DFT results

crystal, symmetry, functional, result
trigonal Y2Pt4GaAl, P-3m1, r2SCAN, plasma energy ħω_p 4.87 eV; rms band velocity at the Fermi level 5.91 ×10⁵ m/s; resistivity–mean free path product (ρλ) 13.6 ×10⁻¹⁶ Ω m²; minimum plasma frequency 4.08 eV; Drude plasma energy (maximum over directions) 5.23 eV; ρλ along the most favorable axis 12.5 ×10⁻¹⁶ Ω m²
orthorhombic La2In3Sn3, Pmmm, r2SCAN, plasma energy ħω_p 5.43 eV; rms band velocity at the Fermi level 8.38 ×10⁵ m/s; resistivity–mean free path product (ρλ) 15.1 ×10⁻¹⁶ Ω m²; minimum plasma frequency 5.28 eV; Drude plasma energy (maximum over directions) 5.55 eV; ρλ along the most favorable axis 14.3 ×10⁻¹⁶ Ω m²
hexagonal Ho5Ga3, P63/mcm, r2SCAN, plasma energy ħω_p 1.73 eV; rms band velocity at the Fermi level 1.75 ×10⁵ m/s; resistivity–mean free path product (ρλ) 32.9 ×10⁻¹⁶ Ω m²; minimum plasma frequency 1.43 eV; Drude plasma energy (maximum over directions) 2.20 eV; ρλ along the most favorable axis 20.8 ×10⁻¹⁶ Ω m²
monoclinic Mg2Ag8Au, C2/m, r2SCAN, plasma energy ħω_p 7.32 eV; rms band velocity at the Fermi level 11.7 ×10⁵ m/s; resistivity–mean free path product (ρλ) 11.2 ×10⁻¹⁶ Ω m²; minimum plasma frequency 7.13 eV; Drude plasma energy (maximum over directions) 7.48 eV; ρλ along the most favorable axis 10.8 ×10⁻¹⁶ Ω m²
tetragonal LaPtZnAl2, P4/nmm, r2SCAN, plasma energy ħω_p 4.40 eV; rms band velocity at the Fermi level 5.25 ×10⁵ m/s; resistivity–mean free path product (ρλ) 14.6 ×10⁻¹⁶ Ω m²; minimum plasma frequency 2.97 eV; Drude plasma energy (maximum over directions) 4.97 eV; ρλ along the most favorable axis 11.5 ×10⁻¹⁶ Ω m²
tetragonal BaMnCuAs2, I-4m2, r2SCAN, plasma energy ħω_p 3.03 eV; rms band velocity at the Fermi level 5.59 ×10⁵ m/s; resistivity–mean free path product (ρλ) 30.7 ×10⁻¹⁶ Ω m²; minimum plasma frequency 2.45 eV; Drude plasma energy (maximum over directions) 3.28 eV; ρλ along the most favorable axis 26.0 ×10⁻¹⁶ Ω m²
monoclinic Ni4CuSb, C2/m, r2SCAN, plasma energy ħω_p 4.76 eV; rms band velocity at the Fermi level 4.05 ×10⁵ m/s; resistivity–mean free path product (ρλ) 9.40 ×10⁻¹⁶ Ω m²; minimum plasma frequency 4.04 eV; Drude plasma energy (maximum over directions) 5.30 eV; ρλ along the most favorable axis 7.83 ×10⁻¹⁶ Ω m²
monoclinic Ti3Ni2Pd2P4, Pm, r2SCAN, plasma energy ħω_p 1.10 eV; rms band velocity at the Fermi level 1.72 ×10⁵ m/s; resistivity–mean free path product (ρλ) 77.5 ×10⁻¹⁶ Ω m²; minimum plasma frequency 0.90 eV; Drude plasma energy (maximum over directions) 1.34 eV; ρλ along the most favorable axis 59.0 ×10⁻¹⁶ Ω m²
monoclinic FeCuZn3, P21/m, r2SCAN, plasma energy ħω_p 3.91 eV; rms band velocity at the Fermi level 4.72 ×10⁵ m/s; resistivity–mean free path product (ρλ) 16.5 ×10⁻¹⁶ Ω m²; minimum plasma frequency 2.80 eV; Drude plasma energy (maximum over directions) 5.31 eV; ρλ along the most favorable axis 9.62 ×10⁻¹⁶ Ω m²
Hf2PdAl, P4/nmm, r2SCAN, plasma energy ħω_p 3.16 eV; rms band velocity at the Fermi level 3.50 ×10⁵ m/s; resistivity–mean free path product (ρλ) 18.8 ×10⁻¹⁶ Ω m²; minimum plasma frequency 2.30 eV; Drude plasma energy (maximum over directions) 3.51 eV; ρλ along the most favorable axis 15.6 ×10⁻¹⁶ Ω m²
cubic Cr3RhN, Pm-3m, r2SCAN, plasma energy ħω_p 3.22 eV; rms band velocity at the Fermi level 2.58 ×10⁵ m/s; resistivity–mean free path product (ρλ) 13.6 ×10⁻¹⁶ Ω m²
rhombohedral MnSc3Hf3N8, R-3m, r2SCAN, plasma energy ħω_p 3.47 eV; rms band velocity at the Fermi level 6.94 ×10⁵ m/s; resistivity–mean free path product (ρλ) 29.0 ×10⁻¹⁶ Ω m²; minimum plasma frequency 3.43 eV; Drude plasma energy (maximum over directions) 3.53 eV; ρλ along the most favorable axis 27.9 ×10⁻¹⁶ Ω m²
rhombohedral Sr2CuZn6Al, R-3m, r2SCAN, plasma energy ħω_p 3.52 eV; rms band velocity at the Fermi level 4.58 ×10⁵ m/s; resistivity–mean free path product (ρλ) 19.5 ×10⁻¹⁶ Ω m²; minimum plasma frequency 3.30 eV; Drude plasma energy (maximum over directions) 3.62 eV; ρλ along the most favorable axis 18.2 ×10⁻¹⁶ Ω m²
Ca3Zr2NbN6, C2/m, r2SCAN, plasma energy ħω_p 3.52 eV; rms band velocity at the Fermi level 6.02 ×10⁵ m/s; resistivity–mean free path product (ρλ) 24.3 ×10⁻¹⁶ Ω m²; minimum plasma frequency 3.38 eV; Drude plasma energy (maximum over directions) 3.70 eV; ρλ along the most favorable axis 22.0 ×10⁻¹⁶ Ω m²
orthorhombic MoRh2Al8, Immm, r2SCAN, plasma energy ħω_p 2.95 eV; rms band velocity at the Fermi level 5.87 ×10⁵ m/s; resistivity–mean free path product (ρλ) 35.1 ×10⁻¹⁶ Ω m²; minimum plasma frequency 1.52 eV; Drude plasma energy (maximum over directions) 4.34 eV; ρλ along the most favorable axis 16.9 ×10⁻¹⁶ Ω m²
Y4PdSe3, Cmmm, r2SCAN, plasma energy ħω_p 2.85 eV; rms band velocity at the Fermi level 3.98 ×10⁵ m/s; resistivity–mean free path product (ρλ) 25.4 ×10⁻¹⁶ Ω m²; minimum plasma frequency 2.54 eV; Drude plasma energy (maximum over directions) 3.28 eV; ρλ along the most favorable axis 19.6 ×10⁻¹⁶ Ω m²